Formula, Space group, Method, Result
IrCu2Ga, P4/mmm, MACE-MPA-0 (machine-learned potential), conventional cell volume 52.82 Å³; number of formula units Z 1; volume per atom 13.21 Å³
Dy3Ga5O12, Ia-3d, B3LYP, conventional cell volume (160 atoms) 1899 Å³
WMoTe4, P-6m2, LDA, conventional cell volume 142.6 Å³; number of atoms in the cell 6; volume per atom 23.77 Å³
KNa2FeH6, "P-1, triclinic", r²SCAN, conventional cell volume (10 atoms) 118.9 Å³
OsSe2, Pa-3, PET-OMAD-S (machine-learned potential), conventional cell volume 209.0 Å³; number of atoms in the cell 12; volume per atom 17.42 Å³
Mg5Zn21Ga2Se28, "Cm, monoclinic", r2SCANh, conventional cell volume 2639 Å³; number of formula units Z 2; volume per atom 23.56 Å³
CaAgCu4, "I-4m2, tetragonal", r²SCAN, conventional cell volume (Z = 2) 179.6 Å³
RbCaCl3, P4/mbm, HSE06, conventional cell volume (10 atoms) 307.6 Å³
rock-salt zinc(II) oxide, "Fm-3m, cubic", BLYP+D3, conventional cell volume 81.05 Å³; number of atoms in the cell 8
β-germanium(IV) nitride, "P63/m, hexagonal", GGA-PBEsol, conventional cell volume (Z = 2) 173.0 Å³; volume per atom 12.36 Å³
Pd2ZnAl, "Fm-3m, cubic", r²SCAN, conventional cell volume 224.6 Å³; number of atoms in the cell 16
LuOs2Si2, I4/mmm, GGA-PBEsol, conventional cell volume 160.6 Å³; number of atoms in the cell 10
cubic PuAl3, -, GGA-PBEsol, conventional cell volume (Z = 1) 74.48 Å³; volume per atom 18.62 Å³
alpha-Sr2CrO4, "I4/mmm, tetragonal", GGA-PBEsol, conventional cell volume 176.6 Å³; number of atoms in the cell 14; volume per atom 12.61 Å³
Ta2CrRu, P4/mmm, r²SCAN, conventional cell volume (4 atoms) 60.48 Å³
CuInAg, "P21/m, monoclinic", GGA-PBEsol, conventional cell volume 98.78 Å³; number of formula units Z 2; volume per atom 16.46 Å³
Nb2TiC3, "Immm, orthorhombic", PET-MAD-S 1.6 (machine-learned potential), conventional cell volume 130.9 Å³; number of atoms in the cell 12
Ga7P4As3, "R3m, rhombohedral", GFN1-xTB (tight binding), "conventional cell volume (hexagonal axes, Z = 3) 968.8 Å³; volume per atom 23.07 Å³"
vacancy-ordered double perovskite Cs2SnBr6, Fm-3m, GGA-PBE, conventional cell volume 1419 Å³; number of formula units Z 4
TaPd5Au2, I4/mmm, r²SCAN, conventional cell volume 251.8 Å³; number of formula units Z 2; volume per atom 15.74 Å³
Mg2Ir2P, "P4/mbm, tetragonal", r²SCAN, conventional cell volume 160.1 Å³; number of atoms in the cell 10
Cd(SeH)Br, "P63mc, hexagonal", r2SCAN+rVV10, conventional cell volume (8 atoms) 186.6 Å³; volume per atom 23.33 Å³
Ta3Te2, "I4/mmm, tetragonal", rev-vdW-DF2, conventional cell volume (Z = 2) 223.5 Å³
triclinic bismuth orthotantalate, -, r²SCAN, conventional cell volume 326.9 Å³; number of atoms in the cell 24; volume per atom 13.62 Å³